formula; symmetry; functional; result
orthorhombic Ga₃AlP₂As₂; Amm2; LAK; "conventional cell volume 357.3 Å³; number of formula units Z 2"
rhombohedral LaPd₂Ge; R3̄m; r²SCAN; cell volume V (hexagonal axes, Z = 3) 249.0 Å³
BaNi2Si; P63/mmc; r2SCAN+rVV10; "volume of the conventional unit cell 155.7 Å³; number of formula units Z 2; volume per atom 19.47 Å³"
rhombohedral In₂Al₃P₅; R3m; MACE-MPA-0 (machine-learned potential); "unit cell volume (hexagonal axes) 687.8 Å³; number of formula units Z 3"
Hg2Be9Te9; P3m1; r²SCAN; cell volume (Z = 1) 484.0 Å³
wurtzite aluminum phosphide; -; HSE06; "volume of the conventional unit cell 82.20 Å³; number of atoms in the cell 4"
1T-zirconium disulfide; -; r2SCAN+D4; unit cell volume (Z = 1) 69.60 Å³
trigonal diniobium carbide (Nb₂C); P3̄m1; PET-OMat-S (machine-learned potential); "volume of the conventional unit cell 42.91 Å³; number of atoms in the cell 3; volume per atom 14.30 Å³"
monoclinic Rb₂K₂AuICl₂; P2/m; MACE-MPA-0 (machine-learned potential); "volume of the unit cell (Z = 1) 317.9 Å³; volume per atom 39.74 Å³"
orthorhombic CaPbZr₂O₆; Pmm2; LDA; unit cell volume (Z = 1) 138.0 Å³
tetragonal HfCo₂Si₂; I4/mmm; LDA; "cell volume 126.2 Å³; number of atoms in the cell 10; volume per atom 12.62 Å³"
tetragonal Ca₃Fe₂Zr₂SiO₁₂; I4₁/acd; r2SCAN+U; "cell volume 2013 Å³; number of formula units Z 8"